{"formula": "LiZnSb", "sg": "F-43m", "xc": "AM05", "volume of the unit cell (12 atoms) [Å³]": 255.9}
{"formula": "Ru2Ni3Al5", "sg": "Cmmm", "xc": "r2SCAN meta-GGA", "unit-cell volume [Å³]": 248.1, "number of atoms in the cell": 20, "volume per atom [Å³]": 12.41}